Calculated properties

At the HSE level, RhAlLi$_{2}$O$_{4}$ (C2/m, #12) shows a calculated direct gap E$_{g}$^dir of 3.76 eV.
According to HSE, okayamalite (Ca$_{2}$SiB$_{2}$O$_{7}$) has a calculated direct gap E$_{g}$^dir of 7.82 eV, a ρ$_{calc}$ of 3.31 g/cm3 and an energy above the convex hull of competing phases of 10 meV/atom.
At the HSE level, CuYSe$_{2}$ (P3m1, #156) shows a calculated direct gap E$_{g}$^dir of 2.49 eV.
According to HSE, Li$_{5}$SbS (R3m, #160) has a calculated direct gap E$_{g}$^dir of 1.45 eV.